DFT results

trigonal V3PdSb3 (P3112) | PET-OMat, harmonic, on a structure that the potential relaxed and DFT didn't | upper-to-lower edge frequency ratio of the lowest phonon band gap (machine-learning potential, 1 if no gap): 1.04 | zero-point energy from a machine-learned potential: 27.7 meV/atom | vibrational contribution to the entropy at T = 298 K (ML potential): 257.6 J/(mol K)
orthorhombic Ba3ZnGa4 (Pmmn) | r2SCAN | energy above the ground-state hull: 36 meV/atom | E_coh per atom: 2.83 eV atom⁻¹ | density of states at the Fermi level: 0.37 per eV per atom | Sommerfeld parameter γ from the bare DOS at EF: 6.96 mJ/(mol K²) | density ρ: 5.24 g cm⁻³
LaMgGa (P-62m) | r2SCAN | energy above the ground-state hull: 0.0 meV/atom | E_coh per atom: 3.38 eV atom⁻¹ | density of states at the Fermi level: 0.15 per eV per atom | Sommerfeld parameter γ from the bare DOS at EF: 1.05 mJ/(mol K²) | density ρ: 5.03 g cm⁻³
tetragonal V5Ru4Ir (P4/mmm) | r2SCAN | energy above the ground-state hull: 82 meV/atom | E_coh per atom: 5.88 eV atom⁻¹ | density of states at the Fermi level: 0.90 per eV per atom | Sommerfeld parameter γ from the bare DOS at EF: 21.1 mJ/(mol K²) | density ρ: 10.42 g cm⁻³ | spin-orbit-corrected formation energy per atom: -0.308 eV atom⁻¹
hexagonal Ba2Ag3Sn6 (P-62m) | r2SCAN | energy above the ground-state hull: 99 meV/atom | E_coh per atom: 3.23 eV atom⁻¹ | density of states at the Fermi level: 0.37 per eV per atom | Sommerfeld parameter γ from the bare DOS at EF: 9.7 mJ/(mol K²) | density ρ: 6.96 g cm⁻³ | spin-orbit-corrected formation energy per atom: -0.303 eV atom⁻¹
cubic SrMo4O12 (Im-3m) | r2SCAN+U | energy above the ground-state hull: 91 meV/atom | density of states at the Fermi level: 0.17 per eV per atom | Sommerfeld parameter γ from the bare DOS at EF: 6.8 mJ/(mol K²) | density ρ: 4.88 g cm⁻³
SrNb8O14 (Pbam) | r2SCAN | vibrational entropy S_vib at T = 50 K: 23 J/(mol K) | vibrational entropy S_vib at T = 100 K: 92 J/(mol K) | vibrational entropy S_vib at T = 200 K: 269 J/(mol K) | vibrational entropy S_vib at T = 298 K: 430 J/(mol K) | vibrational entropy S_vib at T = 600 K: 777 J/(mol K) | vibrational entropy S_vib at T = 1000 K: 1058 J/(mol K)
monoclinic PtSn6Sb (C2/m) | r2SCAN | energy above the ground-state hull: 120 meV/atom | E_coh per atom: 3.54 eV atom⁻¹ | density of states at the Fermi level: 0.39 per eV per atom | Sommerfeld parameter γ from the bare DOS at EF: 7.28 mJ/(mol K²) | density ρ: 7.19 g cm⁻³ | spin-orbit-corrected formation energy per atom: -0.061 eV atom⁻¹